DFT results

Ag2NaTa3O9 in P-3m1 by PBEsol -> wavenumber of the lowest-lying optical phonon at the Brillouin zone centre (negative if imaginary) -95.98 cm⁻¹, relative permittivity εr (electronic contribution, averaged over directions) 6.138, n_avg (long-wavelength limit, mean over directions) 2.478, refractive index difference ne − no -0.009
BaSrAgBi in F-43m, at 4 GPa by GAM -> wavenumber of the lowest-lying optical phonon at the Brillouin zone centre (negative if imaginary) 71.74 cm⁻¹
ordered Si0.5Sn0.5 in P6_3mc by LDA -> wavenumber of the lowest-lying optical phonon at the Brillouin zone centre (negative if imaginary) 44.20 cm⁻¹
potassium tantalate (KTaO3) in R-3 by HSE06 -> wavenumber of the lowest-lying optical phonon at the Brillouin zone centre (negative if imaginary) 95.73 cm⁻¹
Ga4NAs2Sb in I-4 by r2SCAN -> wavenumber of the lowest-lying optical phonon at the Brillouin zone centre (negative if imaginary) 83.04 cm⁻¹
Mn2CoGe in F-43m by PET-OMat-S (machine-learned potential) -> wavenumber of the lowest-lying optical phonon at the Brillouin zone centre (negative if imaginary) 215.7 cm⁻¹
NaSrCO3F in P-6m2 by SevenNet-l3i5 (machine-learned potential) -> wavenumber of the lowest-lying optical phonon at the Brillouin zone centre (negative if imaginary) -117.6 cm⁻¹
ZrAuGa in F-43m by HSE06 -> wavenumber of the lowest-lying optical phonon at the Brillouin zone centre (negative if imaginary) 169.3 cm⁻¹
Nb2RhSi2 in P4/mbm by PBEsol -> wavenumber of the lowest-lying optical phonon at the Brillouin zone centre (negative if imaginary) 128.1 cm⁻¹, phonon resistivity ρph perpendicular to c at T = 300 K 68.78 micro-ohm cm, 300 K lattice-scattering resistivity along c 70.22 micro-ohm cm, electron-phonon coupling constant λ 0.449, mean free path of electrons at 300 K 2.914 nm
NaAg3ZrSe4 in P-43m by PET-OMAD-S (machine-learned potential) -> wavenumber of the lowest-lying optical phonon at the Brillouin zone centre (negative if imaginary) 37.23 cm⁻¹
ordered In0.4Ga0.6N in I-4m2 by PET-OMat-S+D3(BJ) (machine-learned potential) -> wavenumber of the lowest-lying optical phonon at the Brillouin zone centre (negative if imaginary) 84.04 cm⁻¹
Ba4BiTe2Br in I4/mmm, keeping the Sr4BiTe2Br lattice by PBEsol -> wavenumber of the lowest-lying optical phonon at the Brillouin zone centre (negative if imaginary) 33.88 cm⁻¹
In7As4Sb3 in R3m by r2SCAN (remark: metallic, and in good metals electrons carry most of the heat; the lattice part leaves out scattering by electrons, so may be too high) -> wavenumber of the lowest-lying optical phonon at the Brillouin zone centre (negative if imaginary) 22.28 cm⁻¹, directionally averaged lattice thermal conductivity κL at 300 K 10.17 W/mK, κL perpendicular to c at 300 K 10.89 W/mK, mean phonon thermal conductivity κph at 300 K, excluding phonon-isotope scattering 10.21 W/mK
Au3VSe4 in P-43m by PET-MAD-S 1.6 (machine-learned potential) -> wavenumber of the lowest-lying optical phonon at the Brillouin zone centre (negative if imaginary) 20.89 cm⁻¹
Ag2GeTe2Se in Cmc2_1 by r2SCAN -> wavenumber of the lowest-lying optical phonon at the Brillouin zone centre (negative if imaginary) 21.33 cm⁻¹
SrMgAu2Ga2 in P-3m1 by PBEsol -> wavenumber of the lowest-lying optical phonon at the Brillouin zone centre (negative if imaginary) 57.59 cm⁻¹, phonon resistivity ρph perpendicular to c at T = 300 K 10.69 micro-ohm cm, 300 K lattice-scattering resistivity along c 85.97 micro-ohm cm, electron-phonon coupling constant λ 0.403, mean free path of electrons at 300 K 9.612 nm
Co7Pd in Imm2 by EAM (force field) -> wavenumber of the lowest-lying optical phonon at the Brillouin zone centre (negative if imaginary) 82.68 cm⁻¹
SnGe5 in P3m1 by r2SCAN -> wavenumber of the lowest-lying optical phonon at the Brillouin zone centre (negative if imaginary) 49.05 cm⁻¹, directionally averaged lattice thermal conductivity κL at 300 K 28.39 W/mK, κL perpendicular to c at 300 K 30.73 W/mK, lattice thermal conductivity in the c direction at 300 K 23.71 W/mK, mean phonon thermal conductivity κph at 300 K, excluding phonon-isotope scattering 31.58 W/mK
Cs2NaLiZn2O4 in Cm by MACE-MPA-0 (machine-learned potential) -> wavenumber of the lowest-lying optical phonon at the Brillouin zone centre (negative if imaginary) 27.66 cm⁻¹
Gd3ScC in Pm-3m, keeping the Gd3ScO lattice by PBEsol -> wavenumber of the lowest-lying optical phonon at the Brillouin zone centre (negative if imaginary) 77.93 cm⁻¹
Ti5VC3 in P31m by PET-OMAD-S (machine-learned potential) -> wavenumber of the lowest-lying optical phonon at the Brillouin zone centre (negative if imaginary) 234.7 cm⁻¹
NbCr3 in Immm by r2SCAN -> wavenumber of the lowest-lying optical phonon at the Brillouin zone centre (negative if imaginary) 200.2 cm⁻¹
Ag3Cu3Sn2 in Pmmm by PBEsol -> wavenumber of the lowest-lying optical phonon at the Brillouin zone centre (negative if imaginary) 58.19 cm⁻¹
CuAu-ordered CuAlSe2 in P-4m2 by rVV10 -> wavenumber of the lowest-lying optical phonon at the Brillouin zone centre (negative if imaginary) 17.05 cm⁻¹
Hf2MnRh in P4/mmm, -1.6% uniaxial strain along [110] by r2SCAN -> wavenumber of the lowest-lying optical phonon at the Brillouin zone centre (negative if imaginary) 82.83 cm⁻¹
ordered Rb2S0.5Se0.5 in R-3m by r2SCAN+rVV10 -> wavenumber of the lowest-lying optical phonon at the Brillouin zone centre (negative if imaginary) 41.03 cm⁻¹
Hf4RuCo in I422 by HSE06 -> wavenumber of the lowest-lying optical phonon at the Brillouin zone centre (negative if imaginary) 63.37 cm⁻¹
ScZrCoZn in P4mm, +3% shear strain between [001] and [100] by PET-OMat-S (machine-learned potential) -> wavenumber of the lowest-lying optical phonon at the Brillouin zone centre (negative if imaginary) 119.7 cm⁻¹
KSnAs in P3m1 by PET-MAD-S 1.6 (machine-learned potential) -> wavenumber of the lowest-lying optical phonon at the Brillouin zone centre (negative if imaginary) 89.36 cm⁻¹, directionally averaged lattice thermal conductivity κL at 300 K 2.913 W/mK, κL perpendicular to c at 300 K 3.391 W/mK, lattice thermal conductivity in the c direction at 300 K 1.956 W/mK, mean phonon thermal conductivity κph at 300 K, excluding phonon-isotope scattering 2.946 W/mK
YRuCu in Imma, (001) biaxial strain, ε = -1% by PET-OMat-S (machine-learned potential) -> wavenumber of the lowest-lying optical phonon at the Brillouin zone centre (negative if imaginary) 104.7 cm⁻¹
SrCuGe3 in I4mm, on the lattice of SrPtGe3 by r2SCAN -> wavenumber of the lowest-lying optical phonon at the Brillouin zone centre (negative if imaginary) 93.50 cm⁻¹
lithium niobate-type zinc metagermanate, uniaxial strain ε = +2% along [11-20] by r2SCAN -> wavenumber of the lowest-lying optical phonon at the Brillouin zone centre (negative if imaginary) 123.7 cm⁻¹, relative permittivity εr (electronic contribution, averaged over directions) 4.340, n_avg (long-wavelength limit, mean over directions) 2.083